Computed values

KBiHf2O6 (space group Pmm2) by PBE => unit cell volume 143.8 Å³, number of atoms in the cell 10, volume per atom 14.38 Å³
α-Zn2V2O7 (space group C2/c) by r2SCAN+rVV10 => unit cell volume (Z = 4) 565.0 Å³
γ-indium monoselenide (space group R3m, No. 160) by LDA => unit cell volume (hexagonal axes, 12 atoms) 334.4 Å³, volume per atom 27.87 Å³
KLiMgS2 (space group I-4m2) by r2SCAN => unit cell volume (Z = 2) 221.4 Å³